Simulation summary

When Be2TeSe [I-42d] is calculated with r2SCAN, the gravimetric heat capacity (T = 300 K) is 0.366 J g⁻¹ K⁻¹.
We ran r2SCAN on luzonite-type In0.25Ga0.75P [P-43m, no. 215] and found that its gravimetric heat capacity (T = 300 K) is 0.394 J g⁻¹ K⁻¹.
When tetragonal ordered Ge0.75Si0.25 [P-4m2, no. 115] is calculated with r2SCAN, the gravimetric heat capacity (T = 300 K) is 0.363 J g⁻¹ K⁻¹.
We ran r2SCAN on paramelaconite (Cu4O3) and found that its gravimetric heat capacity (T = 300 K) is 0.466 J g⁻¹ K⁻¹.
We ran r2SCAN on B-O5Ta2 and found that its gravimetric heat capacity (T = 300 K) is 0.295 J g⁻¹ K⁻¹.
When rhombohedral BiO3Y [R3c, no. 161] is calculated with r2SCAN, the gravimetric heat capacity (T = 300 K) is 0.304 J g⁻¹ K⁻¹.